Computed values

Task: estimate the r²SCAN result for Al3Ga2RuSc3 (P-62m).
Answer: K0 106 GPa

Q: What does r²SCAN give for LuY15O24 (C2) (at 300 K)?
A: The phonon frequency below which 50% of the heat is carried is 59 cm-1 and the phonon frequency below which 90% of the heat is carried is 123 cm-1.

Task: estimate the PBEsol result for MgNiY2 (P4/mmm).
Answer: density of states within about 0.2 eV of the Fermi energy 0.713 states/eV per atom, GH 27.62 GPa, Hill-averaged Young's modulus 71.25 GPa, stiffness matrix element C11 115.2 GPa, stiffness matrix element C12 33.83 GPa and stiffness matrix element C13 42.58 GPa

Q: What does r²SCAN with hybrid band edges give for the interface between a-SiZrO4 and Si (remark: a learned potential made the glass; this method failed its lab check)?
A: The conduction band offset (insulator minus the semiconductor) is 1.685 eV and the valence band offset (barrier for holes from the semiconductor into the insulator) is 4.507 eV.

Task: estimate the the Bethe-Salpeter equation (on r²SCAN's bands) result for BiRhO3 (Pnma).
Answer: Bethe-Salpeter binding energy Eb of the first singlet exciton 0.179 eV, exciton singlet–triplet splitting 181.0 meV and splitting between the lowest singlet and the first non-dark singlet 93 meV

Q: What does r²SCAN+rVV10 give for At2Gd2Sn (P-3m1)?
A: The computed Eg is 0.18 eV.

Q: What does HSE06 give for Mo on In's site in Bi3InMo2O12 (C2/c)?
A: The (+3/+2) triple donor level above the valence band is 2.20 eV, the (+3/+2) triple donor level below the conduction band is 1.75 eV, the (+2/+1) double donor level above the valence band is 2.42 eV, the (+2/+1) double donor level below the conduction band is 1.53 eV, the (+1/0) donor level above the valence band is 3.02 eV and the (+1/0) donor level below the conduction band is 0.93 eV.

Q: What does r²SCAN give for Ga2LaMgPt2 (P-3m1)?
A: The C11 is 187 GPa, the C12 is 108 GPa, the C13 is 71.1 GPa, the C33 is 126 GPa, the C44 is 13.2 GPa and the C14 is 10.7 GPa.

Task: estimate the r²SCAN result for GeHf3N (Cmcm).
Answer: average interband ε₂ between 800 and 2500 nm 30

Q: What does PET-OMat-S (machine-learned potential) give for GaMo3RhV3 (R3)?
A: The volume per atom is 14.5 Å3/atom.

Q: What does r²SCAN give for S3SiSr (C2/m)?
A: The effective mass of electrons at an angle of 4° to the normal of the (100) plane is 0.59 m₀, the electron effective mass along [010] is 0.72 m₀ and the electron effective mass at 4° from the c axis is 0.90 m₀.

Q: What does r²SCAN give for Au2Mg4Ni (R-3m)?
A: The K0 is 78 GPa.

Task: estimate the r²SCAN+rVV10 shifted to the HSE06 gap result for Pb2Ti3O8 (C2/m).
Answer: static index of refraction (electronic only) 2.32, high-frequency relative permittivity 5.40, refractive index at 589 nm 2.43, long-wavelength birefringence 0.069, birefringence at 589 nm 0.077 and Abbe number 16

Task: estimate the r²SCAN with hybrid band edges result for amorphous Er0.6La0.4O1.5 on 4H-SiC (remark: a learned potential made the glass; 4f levels left out).
Answer: valence band offset (barrier for holes from the semiconductor into the insulator) 2.048 eV

Task: estimate the HSE06 + SOC result for CRu3Zr (Pm-3m).
Answer: undoped conductivity σ divided by scattering time τ at 300 K 330 ×10¹⁸ per Ω m s, undoped conductivity σ divided by scattering time τ at 600 K 330 ×10¹⁸ per Ω m s and undoped conductivity σ divided by scattering time τ at 900 K 340 ×10¹⁸ per Ω m s

Task: estimate the MACE-MPA-0 (machine-learned potential) result for Ni2PtCo (P4/mmm).
Answer: stiffness matrix element C44 136.3 GPa, polycrystalline Poisson's ratio ν (Hill average) 0.288, longitudinal wave velocity of the polycrystalline aggregate 5.306 km/s, S-wave velocity of the polycrystalline material 2.894 km/s and elastic-constant Debye temperature TD 416.2 K

Task: estimate the r²SCAN result for C3A (R3c) (temperature: 300).
Answer: lattice thermal conductivity along [001] at 300 K obtained by solving the BTE with r2SCAN force constants 1.63 W m⁻¹ K⁻¹

Q: What does r²SCAN+rVV10 with HSE06 band edges give for the point defect H_i in sulvanite-type copper vanadium telluride (P-43m)?
A: The ZPL energy for hole capture by the 0 charge state is 0.56 eV and the Franck–Condon shift for hole capture at charge 0 is 0.46 eV.

Task: estimate the r²SCAN result for Al4Fe7Sn (P-3m1).
Answer: volume per atom 13.1 Å3/atom

Q: What does r²SCAN give for O6SrTeV (P312)?
A: The max. phonon frequency is 724 cm-1, the highest Γ-point LO phonon wavenumber is 718 cm-1, the average phonon frequency is 372 cm-1, the Debye temperature ΘD based on the mean phonon frequency ⟨ω⟩ is 713 K, the width of the widest forbidden frequency range between phonon bands is 21 cm-1 and the zero-point vibrational energy is 69.1 meV per atom.

Q: What does r²SCAN give for SrMgGa4 (P6/mmm)?
A: The closest Ga–Ga contact distance is 2.56 Å, the distance between the nearest magnesium and gallium atoms is 2.99 Å and the distance between the nearest strontium and gallium atoms is 3.36 Å.

Q: What does PBEsol give for the point defect P_As in AsCu5Sn (P4/mmm) (1 of 4 replaced)?
A: The substitutional energy is -0.54 eV.

Q: What does r²SCAN give for lanthanum copper oxyselenide (P4/nmm)?
A: The percent change in lattice parameter a per 1% change in volume is 0.23 and the percent change in lattice parameter c per 1% change in volume is 0.53.

Task: estimate the r²SCAN result for AgAu3Sn (Cmcm).
Answer: DOS at EF 0.27 per eV per atom